Calculated properties

| formula | symmetry | system | functional | result |
|---|---|---|---|---|
| SrSbTeO6 | P-31c | - | DFT (r2SCAN) | cell volume per atom 15 A^3/atom |
| Y3Zn2Ga | P-3m1 | under biaxial strain of +2.4% in the (0001) plane | HSEsol | density of electronic states g(E) within roughly 0.2 eV on either side of the Fermi level 0.621 states/eV per atom; energy difference ΔE with respect to the unstrained lattice 13.05 meV atom⁻¹; average of the two in-plane principal stresses (tension taken as positive) 3.667 GPa |
| MgIrTlH6 | P312 | - | hybrid DFT (HSE06) | computed minimum vertical gap between the valence and conduction bands 3.44 eV; computed band gap with SOC 2.18 eV; computed minimum vertical band gap in the presence of SOC 2.91 eV |
| MgHg3As16 | P-1 | - | perturbation theory (r²SCAN) | ε_inf specified in the AMSET settings 15.2 |
| Ca2Mg2NiAs3 | P63/mmc | - | DFT (r2SCAN) | computed band gap 0.0 eV |
| Ca2ZnPtO6 | P21/c | - | DFT (r2SCAN) | magnitude of e²qQ/h at the Zn site 5.33 MHz; highest ν_NQR(Zn) 1.53 MHz |
| Sr5Nb4O15(01-11) | P-3c1 | outermost layer SrO2 (out of SrO3), subsurface SrO, O (out of SrO3) and O, from the bulk band edges | DFT (r2SCAN) | E_vac − E_CBM 1.9 eV |
| TlVCl2F | P4/mmm | - | r²SCAN+U | zz component of the Tl electric-field-gradient tensor in its principal axis system -1.53 ×10²¹ V/m²; EFG asymmetry (Tl) 0.00; zz component of the V electric-field-gradient tensor in its principal axis system -6.04 ×10²¹ V/m²; EFG asymmetry (V) 0.00; magnitude of e²qQ/h at the V site 7.60 MHz; highest ν_NQR(V) 1.63 MHz |